* Y2FeZnC in P4/mmm: r²SCAN E above hull 0.0 meV per atom, crystal binding energy relative to isolated atoms 4.75 eV per atom, D(EF) 0.58 per eV per atom, bare electronic specific heat coefficient γ 6.85 mJ/(mol K²), calculated density 5.62 g cm⁻³
* Bi2TaTi8 in C2/m: r²SCAN E above hull 21 meV per atom, crystal binding energy relative to isolated atoms 4.66 eV per atom, D(EF) 0.61 per eV per atom, bare electronic specific heat coefficient γ 15.9 mJ/(mol K²), calculated density 7.99 g cm⁻³, DFT+SOC formation energy -0.095 eV per atom
* PtBaAsO6 in P312: r²SCAN E above hull 75 meV per atom, crystal binding energy relative to isolated atoms 4.60 eV per atom, D(EF) 0.14 per eV per atom, bare electronic specific heat coefficient γ 2.97 mJ/(mol K²), calculated density 6.40 g cm⁻³, DFT+SOC formation energy -1.542 eV per atom
* AlAgSc in P-6m2: r²SCAN E above hull 23 meV per atom, crystal binding energy relative to isolated atoms 3.89 eV per atom, D(EF) 0.63 per eV per atom, bare electronic specific heat coefficient γ 4.47 mJ/(mol K²), calculated density 5.30 g cm⁻³
* Co9Mg2La in R-3m: r²SCAN E above hull 81 meV per atom, crystal binding energy relative to isolated atoms 4.12 eV per atom, D(EF) 0.83 per eV per atom, bare electronic specific heat coefficient γ 23.5 mJ/(mol K²), calculated density 7.17 g cm⁻³
* Ni5B16 in Pmma: r²SCAN E above hull 77 meV per atom, crystal binding energy relative to isolated atoms 5.87 eV per atom, D(EF) 0.23 per eV per atom, bare electronic specific heat coefficient γ 11.3 mJ/(mol K²), calculated density 5.03 g cm⁻³
* Cr3MoV6 in P21/m: r²SCAN E above hull 41 meV per atom, crystal binding energy relative to isolated atoms 4.41 eV per atom, D(EF) 0.96 per eV per atom, bare electronic specific heat coefficient γ 22.7 mJ/(mol K²), calculated density 7.06 g cm⁻³
* Rh12Sr2P7 in P-3: r²SCAN E above hull 32 meV per atom, crystal binding energy relative to isolated atoms 5.31 eV per atom, D(EF) 0.62 per eV per atom, bare electronic specific heat coefficient γ 30.7 mJ/(mol K²), calculated density 8.73 g cm⁻³
* PdIrNi2 in P4/mmm: r²SCAN E above hull 55 meV per atom, crystal binding energy relative to isolated atoms 5.10 eV per atom, D(EF) 0.82 per eV per atom, bare electronic specific heat coefficient γ 7.72 mJ/(mol K²), calculated density 13.62 g cm⁻³, DFT+SOC formation energy 0.030 eV per atom
* AlZrRh2 in I4/mmm: r²SCAN E above hull 0.0 meV per atom, crystal binding energy relative to isolated atoms 6.08 eV per atom, D(EF) 0.29 per eV per atom, bare electronic specific heat coefficient γ 2.72 mJ/(mol K²), calculated density 8.64 g cm⁻³
* Sn8In3Ba3 in Immm: r²SCAN E above hull 91 meV per atom, crystal binding energy relative to isolated atoms 3.20 eV per atom, D(EF) 0.37 per eV per atom, bare electronic specific heat coefficient γ 12.3 mJ/(mol K²), calculated density 6.36 g cm⁻³, DFT+SOC formation energy -0.383 eV per atom
* CuPt14Mo in P4/mmm: r²SCAN E above hull 21 meV per atom, crystal binding energy relative to isolated atoms 5.69 eV per atom, D(EF) 1.16 per eV per atom, bare electronic specific heat coefficient γ 43.7 mJ/(mol K²), calculated density 19.92 g cm⁻³, DFT+SOC formation energy -0.118 eV per atom